DFT results

At the DFT-r2SCAN level, CuAuO2 (space group R-3m) shows a unit cell volume (hexagonal axes) of 140.5 Å³ and a number of formula units Z of 3.

At the DFT-r2SCAN level, ThAc2BaGeS3 (space group P4/mmm) shows a unit cell volume of 235.4 Å³, a number of formula units Z of 1 and a volume per atom of 29.42 Å³.

At the MS-PBEl level, LuCo (space group Pm-3m) shows a cell volume V (Z = 1) of 34.52 Å³.

At the DFT-PBEsol level, SnRu6Cr (space group P4/mmm) shows a unit cell volume (Z = 1) of 111.0 Å³.

At the DFT-r2SCAN level, Ba5Bi2O11 (space group Amm2) shows a unit cell volume of 616.3 Å³ and a number of formula units Z of 2.

At the TM level, PbAgSc (space group F-43m) shows a conventional cell volume (12 atoms) of 281.0 Å³.

At the DFT-PBEsol level, Pb3InPd2 (space group Fmm2) shows a unit cell volume (24 atoms) of 531.1 Å³ and a volume per atom of 22.13 Å³.

According to DFT-HSE06, Ag4YLa3Te8 (space group P1) has a cell volume V of 518.2 Å³, a number of atoms in the cell of 16 and a volume per atom of 32.39 Å³.

According to PET-OMat-S (machine-learned potential), RuMoSi2 (space group Pmm2) has a volume of the conventional unit cell of 56.50 Å³ and a number of atoms in the cell of 4.

At the r2SCAN+rVV10 level, Cu2HgSnTe2S2 (space group P1) shows a volume of the conventional unit cell (Z = 1) of 200.3 Å³.

At the PET-OMat-S+D3(BJ) (machine-learned potential) level, Ca3GeO (space group Imma) shows a unit-cell volume of 409.6 Å³ and a number of atoms in the cell of 20.

According to DFT-PBEsol, In2Al4AsPSb4 (space group Cm) has a unit-cell volume (24 atoms) of 679.8 Å³.

At the DFT-PBEsol level, okayamalite (Ca2B2SiO7) shows a unit cell volume (Z = 2) of 242.2 Å³ and a volume per atom of 10.09 Å³.

At the DFT-PBEsol level, SrRbCsTe2O8 (space group R3m) shows a unit cell volume (hexagonal axes, 39 atoms) of 723.3 Å³.

At the DFT-r2SCAN level, Hf3CSb (space group Cmcm) shows a volume of the unit cell of 359.6 Å³ and a number of formula units Z of 4.

According to r2SCAN+rVV10, molybdenum ditelluride (MoTe2) (space group P21/m) has a unit cell volume of 312.6 Å³ and a number of atoms in the cell of 12.